Calculated properties

revPBE predicts that orthorhombic Ruddlesden–Popper La4Ni3O10 [Cmce] has a volume of the unit cell of 867.7 Å³, a number of formula units Z of 4 and a volume per atom of 12.76 Å³.
r2SCAN gives Fe2Co3Si [P-3m1] a volume of the unit cell of 66.96 Å³ and a number of atoms in the cell of 6.
r2SCAN predicts that Li4PdPuO6 [C2] has a volume of the unit cell (24 atoms) of 243.1 Å³.
sX-LDA gives As4Se3 [R-3m] a volume of the unit cell (hexagonal axes, 21 atoms) of 446.5 Å³ and a volume per atom of 21.26 Å³.
PET-MAD-S 1.6 (machine-learned potential) predicts that NbVSiGe [Pmmm] has a volume of the unit cell of 60.54 Å³ and a number of atoms in the cell of 4.
r2SCAN gives Th3AlSi3H2 [P-62m] a volume of the unit cell of 182.9 Å³, a number of formula units Z of 1 and a volume per atom of 20.32 Å³.
PW91 predicts that TaNbO5 [I4mm] has a volume of the unit cell of 268.4 Å³, a number of atoms in the cell of 14 and a volume per atom of 19.18 Å³.
SG4 gives HgMoIr2 [P4/mmm] a volume of the unit cell of 62.64 Å³ and a number of formula units Z of 1.
MACE-MPA-0 (machine-learned potential) gives CrPd9Au2 [I4/mmm] a volume of the unit cell (Z = 4) of 756.7 Å³.
PBEsol gives Mg3Rh2PdIn3 [P-62m] a volume of the unit cell (9 atoms) of 156.7 Å³ and a volume per atom of 17.41 Å³.
PBE0 predicts that matlockite-type BaClF [P4/nmm] has a volume of the unit cell of 141.4 Å³, a number of atoms in the cell of 6 and a volume per atom of 23.57 Å³.
r2SCAN gives Ru3Rh5 [Pmm2] a volume of the unit cell of 109.6 Å³ and a number of atoms in the cell of 8.
PBEsol gives Sc3RuCoAlGa3 [P-6] a volume of the unit cell (Z = 1) of 145.1 Å³.
PET-MAD-S 1.6 (machine-learned potential) predicts that InSn [P63/mmc] has a volume of the unit cell of 115.5 Å³ and a number of formula units Z of 2.
revPBE gives Rh2TiSn [I4/mmm] a volume of the unit cell (8 atoms) of 128.7 Å³.
MACE-MPA-0 (machine-learned potential) gives Co4PtSi10 [C2/m] a volume of the unit cell of 407.1 Å³, a number of atoms in the cell of 30 and a volume per atom of 13.57 Å³.